Computed values

Zr3WN6 [Cmc2_1], at T = 300 K by DFT-r2SCAN → lattice thermal conductivity κ_L of an individual 100 nm crystallite along the a axis 4.5 W/m·K, b-axis lattice thermal conductivity of a single 100 nm grain 3.2 W/m·K, grain-interior phonon thermal conductivity parallel to c at 100 nm grain size 4.9 W/m·K
NiFe2(PO4)3 [R-3c], at 300 K by r2SCAN+U (remark: metallic, and in good metals electrons carry most of the heat; the lattice part leaves out scattering by electrons, so may be too high) → lattice thermal conductivity κ_L of an individual 100 nm crystallite along the a axis 1.9 W/m·K, b-axis lattice thermal conductivity of a single 100 nm grain 1.9 W/m·K, grain-interior phonon thermal conductivity parallel to c at 100 nm grain size 1.9 W/m·K